Compound	Symmetry	Method	Result
Ca2Ag2Bi2Ge2O2H2Se7	P2_1/m, monoclinic	r2SCAN+rVV10	unit cell volume (38 atoms) 783.2 Å³; volume per atom 20.61 Å³
InPt2Ce	P6_3/mmc, hexagonal	r²SCAN	unit cell volume (Z = 2) 169.9 Å³
AlScN2	P4/mmm, tetragonal	PBE	volume of the unit cell (4 atoms) 40.65 Å³
CuPt2Rh	Pmmm, orthorhombic	PBEsol	conventional cell volume (4 atoms) 55.30 Å³
Al2In3As5	R3m, rhombohedral	PBEsol	unit cell volume (hexagonal axes, 30 atoms) 778.9 Å³
Ir5Ge7	I4mm, tetragonal	r²SCAN	conventional cell volume (Z = 2) 395.5 Å³
NbTaB2	Pmc2_1, orthorhombic	PBE	cell volume V 91.44 Å³; number of formula units Z 2; volume per atom 11.43 Å³
NiMn4InSe8	F-43m, cubic	PET-OMat-S (machine-learned potential)	cell volume 1224 Å³; number of atoms in the cell 56
Tl3SeO3F3	R3m, rhombohedral	LDA	unit cell volume (hexagonal axes, 30 atoms) 476.8 Å³
V3TaZn6O16	Cm, monoclinic	HSE06	unit cell volume (52 atoms) 597.3 Å³
Co8WMoTa2	P-4m2, tetragonal	vdW-DF3-opt1	cell volume V 143.2 Å³; number of formula units Z 1
Al8Mn4Sc	I4/mmm, tetragonal	r²SCAN	unit cell volume 389.5 Å³; number of formula units Z 2